DFT results

formula & space group & system & functional & remark & result & experiment \\
\hline
orthorhombic TiSnO$_{4}$ & Cmmm & - & DD-r²SCANH with spin-orbit coupling & - & lowest direct band-to-band transition energy minus band gap in DD-r2SCANH 0.00 eV & - \\
orthorhombic Ca$_{4}$Ga$_{3}$Sn & Pmm2 & - & r²SCAN & - & average volume of calcium atoms by Bader partitioning 16.3 Å3; average volume of gallium atoms by Bader partitioning 36.9 Å3; average volume of tin atoms by Bader partitioning 43.5 Å3 & - \\
trigonal CsRbLiRhBr$_{6}$ & P3m1 & - & GGA-PBEsol & - & average volume per atom 29.9 Å^3/atom & - \\
tetragonal NaGaGeO$_{4}$ & I$\bar{4}$ & - & LDA & doubtful: it relaxed to a cell whose proportions differ from the given one's by over 8% & average volume per atom 13.5 Å^3/atom & - \\
trigonal CrHfAs$_{2}$ & P$\bar{3}$m1 & - & GGA-PBEsol & - & incompressibility 123 GPa & - \\
orthorhombic MgZn$_{2}$Ga & Cmcm & - & r²SCAN & - & average volume of magnesium atoms by Bader partitioning 6.8 Å3; average volume of zinc atoms by Bader partitioning 19.2 Å3; average volume of gallium atoms by Bader partitioning 21.8 Å3 & - \\
orthorhombic GeSeS & I2$_{1}$2$_{1}$2$_{1}$ & - & r²SCAN+rVV10 & - & mass per unit volume 4.03 g/cm3; energy relative to competing phases 4 meV/atom; crystal binding energy relative to isolated atoms 3.63 eV per atom & GeSeS (β): density 3.6 g/cm³ (after shock compression) \\
monoclinic InSb$_{2}$S$_{4}$Cl & C2/m & hole carriers & HSE06+SOC & - & Seebeck coefficient S at T = 900 K and doping concentration 1e+18 cm⁻³ 753 μV/K; Seebeck coefficient S at T = 900 K and doping concentration 1e+19 cm⁻³ 554 μV/K; Seebeck coefficient S at T = 900 K and doping concentration 1e+20 cm⁻³ 359 μV/K; Seebeck coefficient S at T = 900 K and doping concentration 1e+21 cm⁻³ 180 μV/K & - \\
hexagonal Sc$_{6}$PdBi$_{2}$ & P$\bar{6}$2m & - & r²SCAN & - & (ρλ)_max (worst transport axis) 51.8 ×10⁻¹⁶ Ω m²; spin polarisation of the current 57 % & - \\
monoclinic SrLu$_{3}$GaSiO$_{9}$ & P2$_{1}$/c & - & r²SCAN & - & E$_{f}$ -3.35 eV per atom & - \\
merwinite (Ca$_{3}$MgSi$_{2}$O$_{8}$) & - & - & r²SCAN & - & bandgap pressure coefficient α$_{P}$ 71.5 meV/GPa; calculated volume deformation potential of the band gap a$_{V}$ -7.69 eV; calculated direct band gap deformation potential ∂E$_{g}$,dir/∂ln V -7.65 eV; hydrostatic bulk modulus 108 GPa & - \\
Sr3Ir4Zn2 & C2/m & - & r²SCAN & - & unsigned on-site spin magnetic moment (Ir, w/ SOC) 0.22 μB; total spin magnetic moment with spin-orbit coupling 0.84 μB per formula unit & - \\
trigonal PbYIO$_{6}$ & P$\bar{3}$1c & - & r²SCAN+SOC & - & spin-splitting energy ΔE (VB) 0.00 meV; valence-band linear Rashba/Dresselhaus spin-splitting coefficient 0.00 eV Å; conduction-electron spin splitting 0.00 meV; linear spin-splitting coefficient of the conduction band 0.00 eV Å & - \\
monoclinic As$_{2}$Te$_{3}$ (001) grown on cubic HfO$_{2}$ (111) & - & - & r²SCAN+rVV10 & - & work of separation per unit area 0.35 J/m^2; shortest interatomic distance across the interface 1.84 Å; interface dipole (ID) 0.15 eV & - \\
monoclinic Mg$_{2}$Ag$_{3}$Au$_{2}$ & C2/m & - & r²SCAN & - & Ag 4d contribution to N(E$_{F}$) in states per eV per Ag atom 0.033; Au 5d contribution to N(E$_{F}$) in states per eV per Au atom 0.047 & - \\
monoclinic C$_{2}$H$_{3}$N$_{3}$S & P2$_{1}$/c & - & r²SCAN+rVV10 & - & distance to the convex hull 223 meV/atom; crystal binding energy relative to isolated atoms 4.41 eV per atom; mass per unit volume 1.73 g/cm3 & - \\
Ca2CoSi2O7 & P-421m & - & r²SCAN+U & - & min. optical phonon freq. (Γ point) 47 cm-1 & - \\
tetragonal FeVAsO$_{6}$ & P4$_{2}$nm & - & r²SCAN+U & - & electron DOS effective mass 11 m_e; CB effective density of states at 300 K 9.4e+20 per cm³; ΔE to next CB (same spin) 0.00 eV; hole eff. mass 8.5 m_e; hole density-of-states effective mass 13 m_e; valence band effective density of states N$_{v}$ at 300 K 1.1e+21 per cm³ & - \\
rhombohedral Ga$_{3}$S$_{4}$ & R$\bar{3}$m & - & r²SCAN+rVV10 & - & E$_{f}$ -0.66 eV per atom & - \\
La3Al3Si2 & Cmcm & - & r²SCAN & - & C$_{abs}$/V of a small sphere in water (400–700 nm) 15 μm²/μm³; C$_{abs}$/V of a small sphere in water (700–1350 nm) 5.8 μm²/μm³ & - \\
rhombohedral ordered BaTe$_{0.5}$Se$_{0.5}$ & R$\bar{3}$m & hole carriers & r²SCAN+SOC & - & maximum S²σ/τ at 300 K 6.4 ×10¹⁰ W/(m K² s); maximum S²σ/τ at 600 K 23 ×10¹⁰ W/(m K² s); maximum S²σ/τ at 900 K 38 ×10¹⁰ W/(m K² s) & - \\
triclinic TiVMn$_{2}$S$_{8}$ & P$\bar{1}$ & ordering with P$\bar{1}$ symmetry, 33% of pairs unlike & rVV10 & doubtful & net magnetization 0.39 μB per atom & - \\
tetragonal Ba$_{2}$Pd$_{5}$P & I4mm & - & r²SCAN & - & DOS at E$_{F}$ 0.23 per eV per atom & - \\
monoclinic TlHgO(PO$_{4}$) & C2/c & - & r²SCAN & - & hole effective mass along b 0.95 m_e; hole effective mass m$_{h}$* at 9° from the (001) normal 1.8 m_e; m$_{h}$* (9° from a) 2.3 m_e & - \\
orthorhombic CoMoSeO$_{6}$ & P2$_{1}$2$_{1}$2 & - & r²SCAN+U+rVV10 & - & AFM–PM transition temperature T$_{N}$ 15 K; mean-field critical temperature 38 K; paramagnetic Curie temperature θ$_{p}$ -46 K; magnon band width 6.7 meV; spin-wave velocity along the fastest direction 2.5 km/s & - \\
Ba2La2NiW2O12 & R-3m & - & r²SCAN+U & has imaginary modes; without LO-TO splitting & highest-frequency Γ mode without LO–TO splitting 857 cm-1 & - \\
monoclinic C$_{6}$N$_{4}$ & P2$_{1}$/c & pressurized to 1.5 GPa & r²SCAN+D3(BJ) & - & lowest zone-center optical phonon frequency (negative if imaginary) 53.52 cm-1 & - \\
orthorhombic La$_{5}$Al$_{2}$Sn$_{2}$ & Cmce & - & r²SCAN & - & (ρλ)_max (worst transport axis) 86.2 ×10⁻¹⁶ Ω m² & - \\
monoclinic ordered Hf$_{0.75}$Ti$_{0.25}$SSe & Cm & - & rVV10 & - & average volume per atom 23.6 Å^3/atom & - \\
monoclinic ordered Mg$_{0.5}$Hg$_{0.5}$Se & P2$_{1}$/m & - & HSE & - & calculated VBM–CBM gap 1.36 eV & - \\
orthorhombic Sn$_{2}$Ge$_{4}$SiC & Fmm2 & uniaxial ε_[001] = +2.4%, ε$_{⊥}$ = 0 & HSE & - & lowest zone-center optical phonon frequency (negative if imaginary) 84.96 cm-1 & - \\
orthorhombic YCuO$_{3}$ & Pnma & - & r²SCAN & - & Y 4d orbital occupancy per atom 1.1; Y 4d-band center vs. VBM (occupied states) -2.93 eV; Cu 3d orbital occupancy per atom 9.0; Cu 3d-band center vs. VBM (occupied states) -2.97 eV; O 2p orbital occupancy per atom 4.9; O 2p-band center vs. VBM (occupied states) -2.48 eV & - \\